{"compound": "CaPd4P3", "space_group": "P4/mmm", "method": "r2SCAN", "Fermi-level DOS projected onto Ca 3d orbitals (per eV per Ca atom)": 0.32, "Fermi-level DOS projected onto Pd 4d orbitals (per eV per Pd atom)": 0.42, "Fermi-level DOS projected onto P 3p orbitals (per eV per P atom)": 0.48}
{"compound": "Ga₄Pt₂CaBa", "space_group": "Amm2", "method": "r2SCAN", "Fermi-level DOS projected onto Ba 5d orbitals (per eV per Ba atom)": 0.44, "Fermi-level DOS projected onto Ca 3d orbitals (per eV per Ca atom)": 0.31, "Fermi-level DOS projected onto Pt 5d orbitals (per eV per Pt atom)": 0.21, "Fermi-level DOS projected onto Ga 4s orbitals (per eV per Ga atom)": 0.055, "Fermi-level DOS projected onto Ga 4p orbitals (per eV per Ga atom)": 0.44}
{"compound": "Mg3IrPt2In3", "space_group": "P-62m", "method": "r2SCAN", "Fermi-level DOS projected onto Ir 5d orbitals (per eV per Ir atom)": 0.69, "Fermi-level DOS projected onto Pt 5d orbitals (per eV per Pt atom)": 0.17, "Fermi-level DOS projected onto In 5s orbitals (per eV per In atom)": 0.073, "Fermi-level DOS projected onto In 5p orbitals (per eV per In atom)": 0.40}
{"compound": "Ca2PdCu3Sb4", "space_group": "P-4m2", "method": "r2SCAN", "Fermi-level DOS projected onto Ca 3d orbitals (per eV per Ca atom)": 0.22, "Fermi-level DOS projected onto Pd 4d orbitals (per eV per Pd atom)": 0.36, "Fermi-level DOS projected onto Cu 3d orbitals (per eV per Cu atom)": 0.12, "Fermi-level DOS projected onto Sb 5s orbitals (per eV per Sb atom)": 0.031, "Fermi-level DOS projected onto Sb 5p orbitals (per eV per Sb atom)": 0.46}
{"compound": "Ga₃Ge", "space_group": "Pm3̄m", "method": "r2SCAN", "Fermi-level DOS projected onto Ga 4s orbitals (per eV per Ga atom)": 0.12, "Fermi-level DOS projected onto Ga 4p orbitals (per eV per Ga atom)": 0.21, "Fermi-level DOS projected onto Ge 4s orbitals (per eV per Ge atom)": 0.068, "Fermi-level DOS projected onto Ge 4p orbitals (per eV per Ge atom)": 0.37}
{"compound": "Ba2Mg15Ag2", "space_group": "R-3m", "method": "r2SCAN", "Fermi-level DOS projected onto Ba 5d orbitals (per eV per Ba atom)": 1.31, "Fermi-level DOS projected onto Ag 4d orbitals (per eV per Ag atom)": 0.028}
{"compound": "BiTl₃Po", "space_group": "P2₁/m", "method": "r2SCAN+rVV10", "Fermi-level DOS projected onto Tl 6s orbitals (per eV per Tl atom)": 0.010, "Fermi-level DOS projected onto Tl 6p orbitals (per eV per Tl atom)": 0.065, "Fermi-level DOS projected onto Bi 6s orbitals (per eV per Bi atom)": 0.020, "Fermi-level DOS projected onto Bi 6p orbitals (per eV per Bi atom)": 0.085, "Fermi-level DOS projected onto Po 6p orbitals (per eV per Po atom)": 0.031}
{"compound": "Zn₅RuNi₄", "space_group": "Pmmm", "method": "r2SCAN", "Fermi-level DOS projected onto Ni 3d orbitals (per eV per Ni atom)": 0.37, "Fermi-level DOS projected onto Ru 4d orbitals (per eV per Ru atom)": 1.04, "Fermi-level DOS projected onto Zn 3d orbitals (per eV per Zn atom)": 0.014}
{"compound": "MnPt", "space_group": "P4/mmm", "method": "r2SCAN", "Fermi-level DOS projected onto Mn 3d orbitals (per eV per Mn atom)": 0.040, "Fermi-level DOS projected onto Pt 5d orbitals (per eV per Pt atom)": 0.031}
{"compound": "Bi2NiTeO8", "space_group": "Cmmm", "method": "r2SCAN+U", "Fermi-level DOS projected onto Bi 6s orbitals (per eV per Bi atom)": 0.32, "Fermi-level DOS projected onto Bi 6p orbitals (per eV per Bi atom)": 0.014, "Fermi-level DOS projected onto Ni 3d orbitals (per eV per Ni atom)": 0.064, "Fermi-level DOS projected onto Te 5s orbitals (per eV per Te atom)": 0.013, "Fermi-level DOS projected onto Te 5p orbitals (per eV per Te atom)": 0.036, "Fermi-level DOS projected onto O 2p orbitals (per eV per O atom)": 0.19}
{"compound": "gamma-brass Zn₁₁Co₂", "method": "r2SCAN", "Fermi-level DOS projected onto Co 3d orbitals (per eV per Co atom)": 0.96, "Fermi-level DOS projected onto Zn 3d orbitals (per eV per Zn atom)": 0.005}
{"compound": "BaSi", "space_group": "Pnma", "method": "r2SCAN", "Fermi-level DOS projected onto Ba 5d orbitals (per eV per Ba atom)": 0.23, "Fermi-level DOS projected onto Si 3p orbitals (per eV per Si atom)": 0.087}
{"compound": "Pt₃TaCa₂Ge₄", "space_group": "P4̄m2", "method": "r2SCAN", "Fermi-level DOS projected onto Ca 3d orbitals (per eV per Ca atom)": 0.21, "Fermi-level DOS projected onto Ta 5d orbitals (per eV per Ta atom)": 0.78, "Fermi-level DOS projected onto Pt 5d orbitals (per eV per Pt atom)": 0.28, "Fermi-level DOS projected onto Ge 4s orbitals (per eV per Ge atom)": 0.046, "Fermi-level DOS projected onto Ge 4p orbitals (per eV per Ge atom)": 0.28}
{"compound": "CuCoY₂", "space_group": "Amm2", "method": "r2SCAN", "Fermi-level DOS projected onto Y 4d orbitals (per eV per Y atom)": 0.78, "Fermi-level DOS projected onto Co 3d orbitals (per eV per Co atom)": 0.57, "Fermi-level DOS projected onto Cu 3d orbitals (per eV per Cu atom)": 0.068}
{"compound": "Pd₂Ru₃Nb₃", "space_group": "Pmmm", "method": "r2SCAN", "Fermi-level DOS projected onto Nb 4d orbitals (per eV per Nb atom)": 0.96, "Fermi-level DOS projected onto Ru 4d orbitals (per eV per Ru atom)": 0.74, "Fermi-level DOS projected onto Pd 4d orbitals (per eV per Pd atom)": 0.26}
{"compound": "SrCa4Au2", "space_group": "P21/m", "method": "r2SCAN", "Fermi-level DOS projected onto Sr 4d orbitals (per eV per Sr atom)": 0.85, "Fermi-level DOS projected onto Ca 3d orbitals (per eV per Ca atom)": 0.65, "Fermi-level DOS projected onto Au 5d orbitals (per eV per Au atom)": 0.044}